Calculated properties

InCuHo [#189] / r²SCAN / ħω_p: 3.79 eV / root-mean-square Fermi velocity: 5.65 ×10⁵ m/s / figure of merit ρ0λ: 20.2 ×10⁻¹⁶ Ω m² / min. plasma freq.: 2.51 eV / ħω_p (max): 5.52 eV / ρλ product along the best axis: 10.1 ×10⁻¹⁶ Ω m²
CdNi₄P₃ [#44] / r²SCAN / ħω_p: 3.74 eV / root-mean-square Fermi velocity: 4.03 ×10⁵ m/s / figure of merit ρ0λ: 15.7 ×10⁻¹⁶ Ω m² / min. plasma freq.: 3.24 eV / ħω_p (max): 4.55 eV / ρλ product along the best axis: 11.6 ×10⁻¹⁶ Ω m²
Au2Ga3 [P-3m1] / r²SCAN / ħω_p: 7.89 eV / root-mean-square Fermi velocity: 11.7 ×10⁵ m/s / figure of merit ρ0λ: 9.60 ×10⁻¹⁶ Ω m² / min. plasma freq.: 7.34 eV / ħω_p (max): 8.15 eV / ρλ product along the best axis: 9.10 ×10⁻¹⁶ Ω m²
FrHgAs [P63/mmc] / r2SCAN+rVV10 / ħω_p: 0.57 eV / root-mean-square Fermi velocity: 3.41 ×10⁵ m/s / figure of merit ρ0λ: 633 ×10⁻¹⁶ Ω m² / min. plasma freq.: 0.07 eV / ħω_p (max): 0.69 eV / ρλ product along the best axis: 429 ×10⁻¹⁶ Ω m²
Ba₈As₅Te [#82] / r2SCAN+rVV10 / ħω_p: 1.19 eV / root-mean-square Fermi velocity: 1.43 ×10⁵ m/s / figure of merit ρ0λ: 59.0 ×10⁻¹⁶ Ω m² / min. plasma freq.: 1.15 eV / ħω_p (max): 1.25 eV / ρλ product along the best axis: 50.4 ×10⁻¹⁶ Ω m²
TaTl₂Na₃Se₆ [#12] / r2SCAN+rVV10 / ħω_p: 1.97 eV / root-mean-square Fermi velocity: 5.14 ×10⁵ m/s / figure of merit ρ0λ: 68.5 ×10⁻¹⁶ Ω m² / min. plasma freq.: 0.30 eV / ħω_p (max): 2.48 eV / ρλ product along the best axis: 43.5 ×10⁻¹⁶ Ω m²
Pd₂Fe [#139] / r²SCAN / ħω_p: 5.87 eV / root-mean-square Fermi velocity: 6.21 ×10⁵ m/s / figure of merit ρ0λ: 11.5 ×10⁻¹⁶ Ω m² / min. plasma freq.: 5.73 eV / ħω_p (max): 5.95 eV / ρλ product along the best axis: 10.9 ×10⁻¹⁶ Ω m²
CuCoSr₂N [#123] / r²SCAN / ħω_p: 3.20 eV / root-mean-square Fermi velocity: 4.22 ×10⁵ m/s / figure of merit ρ0λ: 21.2 ×10⁻¹⁶ Ω m² / min. plasma freq.: 3.10 eV / ħω_p (max): 3.24 eV / ρλ product along the best axis: 19.5 ×10⁻¹⁶ Ω m²
Ag₂Sr₃Ge₃ [#63] / r²SCAN / ħω_p: 2.71 eV / root-mean-square Fermi velocity: 4.08 ×10⁵ m/s / figure of merit ρ0λ: 29.3 ×10⁻¹⁶ Ω m² / min. plasma freq.: 1.57 eV / ħω_p (max): 3.58 eV / ρλ product along the best axis: 19.0 ×10⁻¹⁶ Ω m²
HgCaLi [#63] / r²SCAN / ħω_p: 3.80 eV / root-mean-square Fermi velocity: 4.80 ×10⁵ m/s / figure of merit ρ0λ: 19.7 ×10⁻¹⁶ Ω m² / min. plasma freq.: 2.64 eV / ħω_p (max): 5.00 eV / ρλ product along the best axis: 12.6 ×10⁻¹⁶ Ω m²
SnDyGe [#63] / r²SCAN / ħω_p: 5.29 eV / root-mean-square Fermi velocity: 8.01 ×10⁵ m/s / figure of merit ρ0λ: 15.2 ×10⁻¹⁶ Ω m² / min. plasma freq.: 3.38 eV / ħω_p (max): 6.61 eV / ρλ product along the best axis: 10.4 ×10⁻¹⁶ Ω m²
Pt₄Pd₂Y₂Si [#139] / r²SCAN / ħω_p: 3.85 eV / root-mean-square Fermi velocity: 4.88 ×10⁵ m/s / figure of merit ρ0λ: 17.8 ×10⁻¹⁶ Ω m² / min. plasma freq.: 3.49 eV / ħω_p (max): 4.02 eV / ρλ product along the best axis: 16.9 ×10⁻¹⁶ Ω m²
RhMn₅ [#38] / r²SCAN / ħω_p: 2.70 eV / root-mean-square Fermi velocity: 2.60 ×10⁵ m/s / figure of merit ρ0λ: 19.3 ×10⁻¹⁶ Ω m² / min. plasma freq.: 1.76 eV / ħω_p (max): 3.16 eV / ρλ product along the best axis: 14.2 ×10⁻¹⁶ Ω m²
Ag₆Mg₆La [#71] / r²SCAN / ħω_p: 3.99 eV / root-mean-square Fermi velocity: 4.90 ×10⁵ m/s / figure of merit ρ0λ: 16.6 ×10⁻¹⁶ Ω m² / min. plasma freq.: 3.94 eV / ħω_p (max): 4.05 eV / ρλ product along the best axis: 15.9 ×10⁻¹⁶ Ω m²
In₅Pt₂Ca₄ [#10] / r²SCAN / ħω_p: 4.75 eV / root-mean-square Fermi velocity: 6.76 ×10⁵ m/s / figure of merit ρ0λ: 16.2 ×10⁻¹⁶ Ω m² / min. plasma freq.: 4.09 eV / ħω_p (max): 5.30 eV / ρλ product along the best axis: 13.8 ×10⁻¹⁶ Ω m²
Ag₂PtBa₃ [#10] / r²SCAN / ħω_p: 2.78 eV / root-mean-square Fermi velocity: 4.07 ×10⁵ m/s / figure of merit ρ0λ: 27.9 ×10⁻¹⁶ Ω m² / min. plasma freq.: 2.25 eV / ħω_p (max): 3.03 eV / ρλ product along the best axis: 23.4 ×10⁻¹⁶ Ω m²